When ZrNi$_{3}$B$_{2}$ [No. 191] is calculated with r²SCAN, the net magnetic moment is 1.51 μB/formula unit.

When LiPtSb [No. 194] is calculated with LDA, the magnetic moment is 0.00 μB per formula unit.

We ran r²SCAN+rVV10 on Th3P4-type La$_{3}$Te$_{4}$ and found that its total spin moment is 0.00 μB per formula unit.

We ran r²SCAN on Sr$_{3}$Zn$_{2}$O$_{5}$ [No. 5] and found that its magnetic moment is 0.00 μB/formula unit.

When MnFeO$_{2}$(OH)$_{2}$ [No. 43] is calculated with PBE+U (remark: the magnetic order is undecided), the total spin moment per formula unit is 0.00 μB.

When MnFePd3Ni3 [P4mm] is calculated with r²SCAN+rVV10 (remark: another spin order may be lower), the magnetic moment is 10.11 μB per formula unit.

When SrSnP$_{2}$Se$_{6}$ [No. 7] is calculated with r²SCAN+rVV10, the net moment is 0.00 μB/formula unit.

We ran r²SCAN on TiTaReAg [No. 129] and found that its net moment is 0.00 μB/formula unit.

We ran HSE06 on orthorhombic CdSO4 [Cmcm] and found that its net moment is 0.00 μB/formula unit.

We ran r²SCAN on Hf$_{2}$ZrGeO$_{8}$ [No. 121] and found that its net magnetic moment is 0.00 μB per formula unit.

When Hf(SCN)2S [C2/m] is calculated with r²SCAN+rVV10, the net moment per formula unit is 0.00 μB.

When TlAgTe [No. 129] is calculated with r²SCAN+rVV10, the net magnetic moment is 0.00 μB/formula unit.